First-principles data

r2SCAN+rVV10 predicts that a (211)-oriented surface of In2MgS4 [P4122, no. 91] has a surface energy of 0.71 J/m2. r2SCAN+U predicts that NbCrCaSrO6 [Pc, no. 7] has a field gradient Vzz (Nb) of 0.74 ×10²¹ V/m², a field gradient's asymmetry (Nb) of 0.89, a quadrupole coupling size (Nb) of 5.71 MHz and a highest NQR line (Nb) of 0.887 MHz. r2SCAN shifted to the HSE06 gap gives Zn2TbPN4 [I-42m, no. 121] (remark: 4f levels left out) an onset of direct absorption at 1 per μm of 4.27 eV, a computed onset above band gap of 0.48 eV, an onset of direct absorption at 10 per μm of 4.59 eV, a direct absorption at 589 nm of 0.00 per μm and an efficiency of an ideal solar cell 0.5 μm thick by direct absorption of 0.0 %. r2SCAN meta-GGA predicts that CoFeYSi2 [I-4m2, no. 119] has a colour CIELAB (L*) of 69, a colour CIELAB (a*) of 7, a colour CIELAB (b*) of 2 and a colour CIELAB (C*) of 7. HSE06 hybrid DFT gives a defect pair of a Si-on-Hf antisite defect and a Si-on-Hf antisite defect in zircon-type HfSiO4 (remark: some electrons of Si_Hf–Si_Hf(-4) may be the host's own; Si_Hf–Si_Hf(-4) may not be converged) a binding energy (positive if they attract) (Si_Hf(-2) + Si_Hf(-2) → Si_Hf–Si_Hf(-4)) of 0.57 eV. r2SCAN+rVV10 predicts that AlCl4 [C2/m, no. 12] has a field gradient Vzz (Al) of 0.045 ×10²¹ V/m², a field gradient's asymmetry (Al) of 0.46, a quadrupole coupling size (Al) of 0.158 MHz and a highest NQR line (Al) of 0.046 MHz. r2SCAN+SOC gives YLaSeS [R3m, no. 160] a density of states within about 0.4 eV of the Fermi level of 0.438 states/eV per atom. r2SCAN meta-GGA predicts that Zn2Au2MgCa [P-3m1, no. 164] has a reflectance (450 nm) of 39 %, a reflectance (550 nm) of 68 %, a reflectance (633 nm) of 70 % and a reflectance (650 nm) of 70 %.